Computed values

* β-Ti6Sn5: a learned potential, harmonic, on a structure that the potential relaxed and DFT didn't ω_upper/ω_lower of the lowest phonon gap (MLIP, 1 if none) 1, zero-point vibrational energy (ZPVE) from a machine-learning interatomic potential 31.5 meV per atom, vibrational contribution to the entropy at T = 298 K (ML potential) 366 J/(mol K)
* Ca2PdCuAl4 (space group No. 38): r²SCAN distance to the convex hull 0.0 meV per atom, cohesive energy per atom 3.85 eV atom⁻¹, density of states at the Fermi energy 0.37 per eV per atom, band value of the electronic specific heat coefficient 7.04 mJ/(mol K²), ρ_calc 3.80 g cm⁻³